Simulation summary

[DFT-r2SCAN] monoclinic potassium azide (space group C2/m): cell volume (Z = 2) = 133.6 Å³, volume per atom = 16.70 Å³